KMgBi (P4/nmm), at 300 K by r²SCAN+rVV10 -> force from third-order IFCs as % of that from second-order IFCs at classical thermal displacements 21, four-phonon percentage of the total scattering rate of heat-carrying phonons 9, Wigner coherence term as a percentage of total κL 1
BaGa3Ge (I4mm, no. 107) by r2SCAN -> shear modulus 32.5 GPa, Young's modulus of elasticity 81.3 GPa, Poisson's ratio 0.25, ρ_calc 6.14 g/cm³, incompressibility K 54.1 GPa, universal anisotropy index A^U 1.0